Calculated properties

monoclinic bismuth scandate was studied in GW (G₀W₀@r²SCAN), where its theoretical minimum direct energy gap equals 4.40 eV, its quasiparticle weight at the valence band maximum equals 0.77, its quasiparticle weight at the conduction band minimum equals 0.82, its theoretical band gap including spin-orbit coupling equals 3.96 eV and its theoretical minimum direct band gap with spin-orbit coupling equals 4.12 eV. Within r²SCAN+rVV10 with HSE06 band edges, GaS on In2Se3-up is found to have a conduction band offset (GaS relative to In2Se3-up) of 1.80 eV. Within HSE06 + SOC, mobile electrons in cubic gold(I) sulfide (Pn-3m) is found to have a Seebeck coefficient at 900 K and a carrier concentration of 1e+18 cm⁻³ of -560 μV K⁻¹, a Seebeck coefficient at 900 K and a carrier concentration of 1e+19 cm⁻³ of -365 μV K⁻¹ and a Seebeck coefficient at 900 K and a carrier concentration of 1e+20 cm⁻³ of -197 μV K⁻¹. triclinic C16H17ClO4 (P-1) was studied in r²SCAN+rVV10, where its 2p orbital population per C atom (occupied states) equals 2.7, its carbon 2p band centre (filled states only, valence band top at zero) equals -5.29 eV, its 1s orbital population per H atom (occupied states) equals 0.7, its hydrogen 1s band centre (filled states only, valence band top at zero) equals -5.76 eV, its 2p orbital population per O atom (occupied states) equals 4.2 and its oxygen 2p band centre (filled states only, valence band top at zero) equals -4.63 eV. monoclinic BaP2 (P21/c) was studied in HSE06 + SOC, where its σ/τ (undoped, 600 K) equals 0.00011 ×10¹⁸ per Ω m s and its σ/τ (undoped, 900 K) equals 0.0078 ×10¹⁸ per Ω m s. Y6C2O (C2/m) was studied in r²SCAN+rVV10, where its atomic volume equals 21.8 Å^3/atom. Within r²SCAN, tetragonal ZnRh5Sc2B2 (P4/mbm) is found to have an elastic shear modulus of 90.3 GPa, a Young's modulus E of 236 GPa, a Poisson coefficient of 0.31, a mass density of 8.78 g/cm3, a B of 205 GPa and an elastic anisotropy index Aᵁ of 0.10. tetragonal AlGaMn2 (I4/mmm) was studied in r²SCAN, where its largest atom-resolved magnetic moment equals 3.32 Bohr magnetons, its μ_0M_s equals 0.00 T, its magnitude of the spin polarisation P at the Fermi energy equals 0.00 % and its magnetic energy difference ΔE = E_other − EFM (lowest-energy other order) equals -47 meV per magnetic atom. Within r²SCAN+rVV10, the trigonal SrZn2As2(10-11)/orthorhombic SrN6(011) interface is found to have a work of interfacial separation of 0.352 J m⁻², a shortest nearest-neighbour distance across the interface of 2.22 angstrom and an interfacial dipole shift of 0.309 eV. Within r²SCAN, tetragonal Bi2CdMgLi2 (P-4m2) is found to have a stiffness matrix element C33 of 59.26 GPa, a stiffness matrix element C44 of 26.12 GPa, a ν (Hill average) of 0.239, a longitudinal sound velocity vl (polycrystalline) of 3.329 km s⁻¹, a polycrystalline transverse sound velocity of 1.949 km s⁻¹ and a θD^el of 216.0 K. Within r²SCAN, tetragonal Fe2UGe2 (I4/mmm) is found to have an interband ε2 at 3 eV of 12 and an interband ε2 at 5 eV of 8.9. Within PET-OMat-S (machine-learned potential), cubic GaPt6Sb (Fm-3m) is found to have a lowest q = 0 optical phonon frequency ν_opt (minus sign if imaginary) of -47.31 1/cm.